{"formula": "As2BaIrNi", "sg": "I-4m2, no. 119", "xc": "r2SCAN meta-GGA", "energy above hull [meV/atom]": 43, "cohesive energy [eV/atom]": 4.62, "states at Fermi level [per eV per atom]": 0.63, "unenhanced Sommerfeld coefficient [mJ/(mol K²)]": 7.40, "density [g/cm³]": 8.58, "formation energy with spin-orbit coupling [eV/atom]": -0.704}
{"formula": "AsMgMnO6", "sg": "P-31c, no. 163", "xc": "r²SCAN+U", "vibrational entropy (50 K) [J/(mol K)]": 4.5, "vibrational entropy (100 K) [J/(mol K)]": 24.3, "vibrational entropy (200 K) [J/(mol K)]": 80.1, "vibrational entropy (298 K) [J/(mol K)]": 136.8, "vibrational entropy (600 K) [J/(mol K)]": 267.3, "vibrational entropy (1000 K) [J/(mol K)]": 375.3}